Calculated properties

formula & space group & system & method & result \\
\hline
cubic PrRh3C & #221 & holes & HSE & peak τ-scaled power factor σS²/τ at 600 K 0.12 ×10¹⁰ W/(m K² s); peak τ-scaled power factor σS²/τ at 900 K 1.6 ×10¹⁰ W/(m K² s) \\
rhodonite (CaMn4Si5O15) & - & - & r²SCAN+U & magnetic moment per atom 0.00 Bohr magnetons per atom \\
Ca3MoO6 & R-3 & - & r²SCAN & ion-clamped dielectric constant 4.00; ionic dielectric constant 11.7; refractive index n 2.00; double refraction 0.050; normal-incidence reflectance below the band gap 0.111; electronic dipole polarizability 16.4 Å³ per formula unit \\
2H-copper indium oxide & #194 & at 600 kelvin & r²SCAN & a-axis phonon thermal conductivity κph 11 W/m·K; b-direction phonon thermal conductivity kph 11 W/m·K; phonon thermal conductivity parallel to c 18 W/m·K \\
hexagonal Sc6IrGe2 & #189 & - & r²SCAN & wavelength of the reflectance dip 400 nm; reflectance R(λ_dip) 39 % \\
monoclinic Sc6PSe2S3 & #12 & - & r²SCAN & Sc 3d projected DOS at the Fermi level (states/eV per Sc atom) 0.67; P 3p projected DOS at the Fermi level (states/eV per P atom) 0.041; Se 4p projected DOS at the Fermi level (states/eV per Se atom) 0.061; S 3p projected DOS at the Fermi level (states/eV per S atom) 0.039 \\
orthorhombic Cr3O8 & #58 & - & r²SCAN+U & shear modulus G 29.9 GPa; E 69.5 GPa; ν 0.16; mass density 3.08 g cm⁻³; bulk modulus 24.7 GPa; universal anisotropy index (5G_V/GR + KV/KR − 6) 3.8 \\
monolayer InSe on Zn(10-10) & - & - & r²SCAN+rVV10 & sheet-induced vacuum level shift 0.0114 eV \\